Within r2SCAN+SOC, free carriers (electrons) in TeSe4 (space group #9) (remark: The undoped crystal's own electrons and holes change the coefficient by 10 μV/K or more up to 10¹⁸ per cm³ at 600 K and up to 10¹⁹ at 900 K, and the second set's often at heavier doping and lower temperature too. Those values, of which some even have their sign reversed, hang on the gap, and on giving electrons and holes the same relaxation time. r2SCAN usually makes a gap too narrow. HSE06 gives these bands a gap of 1.09 eV) is found to have a highest power factor normalised by the relaxation time at room temperature of 10 ×10¹⁰ W/(m K² s) and a highest power factor normalised by the relaxation time at 600 K of 19 ×10¹⁰ W/(m K² s).
Within r2SCAN with HSE06 band edges, interstitial Li in Li2HfO3 (space group C2/c) (remark: further charges may be stable) is found to have a 300 K emission peak width (FWHM) for capture of a VBM hole by the 0 charge state of 0.75 eV.
Within PBEsol, Mg2Ni4AsP3 (space group #38) is found to have a DOS near EF (about ±0.2 eV) of 0.427 states/eV per atom.
Within r2SCAN+U, Mg11Ti4O16 (space group #5) is found to have a volume per atom of 9.8 Å³/atom.